First-principles data

Task: estimate the r²SCAN+rVV10 with HSE06 band edges result for a Se self-interstitial in MgCd<sub>3</sub>Se<sub>4</sub> (P-43m, cubic).
Answer: spectral width of the emission at room temperature (e⁻ capture, initial q = +1) 0.29 eV

Task: estimate the r²SCAN with HSE06 band edges result for the Sr vacancy in SrSc<sub>2</sub>O<sub>4</sub> (Pnma, orthorhombic).
Answer: spectral width of the emission at room temperature (e⁻ capture, initial q = -1) 0.67 eV

Q: What does r²SCAN with HSE06 band edges give for O incorporated on the F sublattice in SrTaF<sub>7</sub> (P2<sub>1</sub>/m, monoclinic) (crystallographic site 4f, (x, y, z) = (0.19, 0.08, 0.64))?
A: The spectral width of the emission at room temperature (e⁻ capture, initial q = 0) is 0.86 eV.

Q: What does r²SCAN with HSE06 band edges give for Li incorporated on the Zn sublattice in ZnBe<sub>3</sub>Se<sub>4</sub> (P-43m, cubic) (remark: further charges may be stable)?
A: The spectral width of the emission at room temperature (e⁻ capture, initial q = 0) is 0.40 eV.

Task: estimate the r²SCAN with HSE06 band edges result for antisite S on the N sublattice in Ca(SCN)<sub>2</sub> (C2/c, monoclinic).
Answer: spectral width of the emission at room temperature (e⁻ capture, initial q = +1) 0.53 eV

Q: What does r²SCAN with HSE06 band edges give for an Y self-interstitial in monoclinic YNbO<sub>4</sub> (remark: further charges may be stable)?
A: The FWHM at room temperature of the luminescence from hole capture by a centre of charge +2 is 0.46 eV.

Q: What does r²SCAN with HSE06 band edges give for the O vacancy in Ba<sub>2</sub>AlNbO<sub>6</sub> (Fm-3m, cubic)?
A: The FWHM at room temperature of the luminescence from hole capture by a centre of charge +1 is 0.60 eV.

Q: What does r²SCAN with HSE06 band edges give for Al on Ge's site in α-cristobalite GeO2 (P41212) (remark: further charges may be stable)?
A: The spectral width of the emission at room temperature (e⁻ capture, initial q = 0) is 0.72 eV.

Task: estimate the r²SCAN with HSE06 band edges result for antisite Mo on the Dy sublattice in DyMoO<sub>4</sub>Cl (C2/m, monoclinic).
Answer: spectral width of the emission at room temperature (e⁻ capture, initial q = +1) 0.56 eV

Q: What does HSE06 give for antisite N on the B sublattice in BN (F-43m, cubic)?
A: The spectral width of the emission at room temperature (e⁻ capture, initial q = +1) is 0.81 eV.

Task: estimate the r²SCAN with HSE06 band edges result for the O vacancy in LaAlO<sub>3</sub> (Cmcm, orthorhombic) (8f site at (0, 0.31, 0.09)).
Answer: spectral width of the emission at room temperature (e⁻ capture, initial q = +2) 0.75 eV

Task: estimate the r²SCAN with HSE06 band edges result for F incorporated on the S sublattice in Cu<sub>2</sub>Al<sub>2</sub>TeS<sub>3</sub> (C2, monoclinic) (Wyckoff site 4c, atomic coordinates 0.25, 0.28, 0.74).
Answer: FWHM at room temperature of the luminescence from hole capture by a centre of charge -1 0.32 eV